DFT results

Ga4TiO8 in C2/m, interstitial Ga
functional: r²SCAN with HSE06 band edges
remark: further charges may be stable
zero phonon line (hole capture at charge +1): 2.99 eV
relaxation energy (hole capture at charge +1): 1.12 eV
mean phonon energy (hole capture at charge +1): 55 meV
lower bound on the Huang Rhys factor (hole capture at charge +1): 20.3
classical barrier to nonradiative capture (hole capture at charge +1): 0.79 eV
emission peak if radiative (hole capture at charge +1): 1.87 eV

Mg2SiSe4 in Pnma, no. 62, Mg-site Li, site 4c at 0.23 0.25 0.49
functional: r²SCAN with HSE06 band edges
remark: further charges may be stable
zero phonon line (electron capture at charge 0): 2.65 eV
relaxation energy (electron capture at charge 0): 0.50 eV
mean phonon energy (electron capture at charge 0): 31 meV
lower bound on the Huang Rhys factor (electron capture at charge 0): 16.2
classical barrier to nonradiative capture (electron capture at charge 0): 2.31 eV
emission peak if radiative (electron capture at charge 0): 2.15 eV

Mg2NF in I41/amd, N vacancy
functional: r²SCAN with HSE06 band edges
remark: further charges may be stable
zero phonon line (electron capture at charge +2): 2.36 eV
relaxation energy (electron capture at charge +2): 0.89 eV
mean phonon energy (electron capture at charge +2): 53 meV
lower bound on the Huang Rhys factor (electron capture at charge +2): 16.7
classical barrier to nonradiative capture (electron capture at charge +2): 0.61 eV
emission peak if radiative (electron capture at charge +2): 1.47 eV

rubidium mercury sulfide Rb2Hg3S4 in Ibam, no. 72, S-site F
functional: r²SCAN+rVV10 with HSE06 band edges
zero phonon line (electron capture at charge 0): 1.49 eV
relaxation energy (electron capture at charge 0): 0.74 eV
mean phonon energy (electron capture at charge 0): 23 meV
lower bound on the Huang Rhys factor (electron capture at charge 0): 32.5
classical barrier to nonradiative capture (electron capture at charge 0): 0.19 eV
emission peak if radiative (electron capture at charge 0): 0.76 eV